Computed values

We ran r2SCAN+rVV10 on In2SnBi2 (C2/m) and found that its stiffness matrix element C46 is 1.7 GPa. We ran r²SCAN on beta-Hf2O(PO4)2 and found that its ∂Eg/∂p is 25.6 meV/GPa, its calculated band-gap deformation potential dE_g/d ln V is -4.26 eV, its calculated change in the smallest direct energy gap per unit volumetric strain is -4.55 eV and its bulk modulus of elasticity is 167 GPa.